First-principles data

At the r²SCAN level, monoclinic yttrium ruthenium antimonide Y$_4$RuSb [C2/c] shows a quadrupole coupling size (Sb) of 137 MHz and a highest NQR line (Sb) of 40.8 MHz. At the r²SCAN+rVV10 level, monoclinic barium calcium aluminum antimonide Ba$_2$CaAl$_2$Sb$_4$ [C2/m] shows a shear modulus of 22.5 GPa, a Young's modulus of 56.3 GPa, a Poisson ratio of 0.25, a density of 4.92 g/cm³, a hydrostatic bulk modulus of 37.2 GPa and a universal anisotropy index of 0.13. At the r²SCAN level, monoclinic BaAs$_2$O$_6$ [C2/c] (300 K) shows a median speed (heat carriers along the best direction) of 2.0 km/s and a median lifetime (heat carriers along the best direction) of 7.9 ps. According to r²SCAN+rVV10, monoclinic SrPuO$_2$(TeO$_3$)$_2$ [C2/m] has a net magnetic moment of 0.17 μB per atom.